Formula & Symmetry & Functional & Remark & Pugh's ratio B/G & P-wave velocity V_P [km s⁻¹] & S-wave velocity V_S [km s⁻¹] & Debye velocity [km s⁻¹] & θ_D [K] & Theoretical minimum κ_L [W/mK] \\
\hline
MgPt₉Zn₂ & P4/mmm & r2SCAN & metallic, and in good metals electrons carry most of the heat & 2.86 & 4.31 & 2.10 & 2.36 & 286 & 0.78 \\